Computed values

formula  symmetry  theory  result
CaAg2MgCl6  R3  r2SCAN + spin-orbit coupling  valence-band spin-splitting energy 6 meV; k-linear spin-splitting coefficient of the valence band 0.07 eV Å; CB spin splitting 0.00 meV
TiBaO3  P6_3/mmc  r2SCAN + spin-orbit coupling  valence-band spin-splitting energy 0.00 meV; k-linear spin-splitting coefficient of the valence band 0.00 eV Å; CB spin splitting 0.00 meV; conduction-band spin-splitting constant α 0.00 eV Å